Crystal	Space group	Functional	Result
Ag2HgI4	P-42m	TM	volume of the unit cell 254.4 Å³; number of atoms in the cell 7; volume per atom 36.35 Å³
K3AmF7	Cm	r2SCAN meta-GGA	volume of the unit cell 414.9 Å³; number of formula units Z 2
Pb2ZrNbO6	P4mm	MACE-MPA-0 (machine-learned potential)	volume of the unit cell 148.6 Å³; number of atoms in the cell 10; volume per atom 14.86 Å³
Mg3CoO6	R-3	r2SCAN meta-GGA	volume of the unit cell (hexagonal axes) 601.7 Å³; number of atoms in the cell 60